We ran r2SCAN+rVV10 on monoclinic K4HBrCl2 [P2/m] and found that its hole mass (along b) is 2.5 m_e and its hole mass (at 7° from c) is 45 m_e.